Simulation summary

PET-OMat-S+D3(BJ) (machine-learned potential) predicts that chalcostibite CuSbS2 [Pnma] ((001) biaxial strain, ε = -2.4%) has a lowest optical phonon at the zone centre (negative if imaginary) of 26.39 cm⁻¹.

rev-vdW-DF2 gives trigonal Br1 Co1 Te1 [P3m1] a lowest optical phonon at the zone centre (negative if imaginary) of 107.2 cm⁻¹.